Simulation summary

We ran r2SCAN+rVV10 on FrAgPS3 (space group #12) and found that its energy above hull is 0.0 meV/atom, its density is 4.42 g/cm³ and its formation energy with spin-orbit coupling is -0.693 eV/atom.